r2SCAN meta-GGA predicts that Na2CuFe3O8 in C2/m has a formation enthalpy of -1.4 eV atom⁻¹. r2SCAN meta-GGA gives tetragonal ZrGeSb in P4/nmm a formation enthalpy of -0.6 eV atom⁻¹. DFT (PBE) predicts that tetragonal K2OsO2Br4 in I4/mmm has a formation enthalpy of -1.1 eV atom⁻¹. r2SCAN meta-GGA gives triclinic Na4Mg3Sb2O10 in P1 a formation enthalpy of -2.2 eV atom⁻¹. r2SCAN+D4 gives cubic P4O6 in Fd-3m a formation enthalpy of -1.6 eV atom⁻¹. In experiments on P4O6 (P21/m), the formation enthalpy is -1640 kJ/mol (298 K, relative to white phosphorus). r2SCAN meta-GGA predicts that wurtzite MgS in P63mc has a formation enthalpy of -1.7 eV atom⁻¹. Experimentally, MgS (niningerite, Fm-3m) has a formation enthalpy of -348 kJ/mol (298.15 K). r2SCAN0 predicts that CaSiF6 in R-3 has a formation enthalpy of -3.9 eV atom⁻¹. Experiment gives CaSiF6 (tetragonal) a formation enthalpy of -2824 kJ/mol (298.15 K). r2SCAN+rVV10 predicts that orthorhombic BiMnSe2Br in Pnma has a formation enthalpy of -0.8 eV atom⁻¹. r2SCAN meta-GGA predicts that tetragonal CaSmNiO4 in I4mm has a formation enthalpy of -2.7 eV atom⁻¹. r2SCAN+U gives rock-salt RbF in Fm-3m a formation enthalpy of -2.9 eV atom⁻¹. In experiments on RbF (Fm-3m), the formation enthalpy is -549 kJ/mol (298 K). DFT (PBE) predicts that T2-V5SiB2 has a formation enthalpy of -0.7 eV atom⁻¹. DFT (PBE) predicts that Cs3Sb in P63/m has a formation enthalpy of -0.4 eV atom⁻¹. r2SCAN meta-GGA predicts that Cd3SiO5 in P-43m has a formation enthalpy of -1.8 eV atom⁻¹. MS2 gives orthorhombic ZrNb3C4 in Pmmm (remark: doubtful: it includes the strain energy of another functional's geometry) a formation enthalpy of -0.7 eV atom⁻¹. r2SCAN meta-GGA gives rhombohedral La2Ni15Rh2 in R-3m a formation enthalpy of -0.1 eV atom⁻¹. r2SCAN meta-GGA predicts that orthorhombic Ca3YNi6 in Amm2 has a formation enthalpy of -0.1 eV atom⁻¹.